[r2SCAN+SOC] In4NP2Sb (P3m1): unit-cell volume (8 atoms) = 200.6 Å³